First-principles data

monoclinic Ba₂Mg₆Si₂Ge (Cm, No. 8) by SevenNet-l3i5 (machine-learned potential) → unit cell volume (Z = 4) 1172 Å³
tetragonal KBiF₄ (I4₁/amd, No. 141) by GGA-PBEsol → unit cell volume 387.3 Å³, number of formula units Z 4
cubic MgNbOsAl (F-43m, No. 216) by PET-OMat-S (machine-learned potential) → cell volume (16 atoms) 253.3 Å³
Nb4W2Ta3Mo (Amm2) by PET-OMat-S (machine-learned potential) → unit-cell volume (Z = 2) 350.6 Å³
tetragonal K₄OBr₂ (I4/mmm, No. 139) by r²SCAN+rVV10 → unit cell volume (14 atoms) 424.9 Å³
Ga2HfMoO8 (Cm) by GGA-PBEsol → unit cell volume 301.9 Å³, number of formula units Z 2
monoclinic Rb₂TiBr₄I₂ (C2/m, No. 12) by PET-OMAD-S (machine-learned potential) → unit cell volume 615.9 Å³, number of formula units Z 2
FeCoSi4 (R-3m) by PET-OMat-S (machine-learned potential) → unit-cell volume (hexagonal axes, 18 atoms) 233.8 Å³
hexagonal Am₂Ge (P-62m, No. 189) by r²SCAN → cell volume (9 atoms) 245.5 Å³
TiMo2 (Fmmm) by PET-OMAD-S (machine-learned potential) → unit cell volume 184.5 Å³, number of formula units Z 4
wurtzite-derived Mg₂SbN₃ by PBEsol+D3(BJ) → cell volume V 325.9 Å³, number of formula units Z 4, volume per atom 13.58 Å³
orthorhombic NiGe (Pnma) by PET-OMAD-S (machine-learned potential) → unit cell volume 104.8 Å³, number of atoms in the cell 8
cubic ReO3 (Pm-3m) by rev-vdW-DF2 → volume of the conventional unit cell (Z = 1) 52.91 Å³
tetragonal LiMg (P4/mmm, No. 123) by GGA-PBEsol → unit-cell volume 39.78 Å³, number of formula units Z 1
orthorhombic Al₄AsSb₃ (Amm2, No. 38) by r²SCAN → cell volume V 443.9 Å³, number of atoms in the cell 16
tetragonal NbSeF₂ (P4/mmm, No. 123) by SCAN → volume of the unit cell (Z = 1) 83.67 Å³, volume per atom 20.92 Å³